Calculated properties

cochromite (CoCr₂O₄) was studied in r2SCAN+U, where its V_zz at the Co nucleus equals 0.00 ×10²¹ V/m², its V_zz at the Cr nucleus equals -1.52 ×10²¹ V/m², its EFG asymmetry parameter η at the Cr site equals 0.00, its absolute value of eQV_zz/h at the chromium nucleus equals 5.51 MHz, its highest zero-field quadrupole resonance frequency of the Cr nuclei equals 2.75 MHz and its V_zz at the O nucleus equals 1.47 ×10²¹ V/m².
Within r2SCAN+rVV10, SnP2O6F2 (P-3) is found to have an average on-site IFC (Sn) of 477 N/m, an average on-site IFC (P) of 1082 N/m, an average on-site IFC (O) of 389 N/m and an average on-site IFC (F) of 258 N/m.